Calculated properties

* Ni4InSb (Cmcm, no. 63): r2SCAN cell volume (24 atoms) 336.7 Å³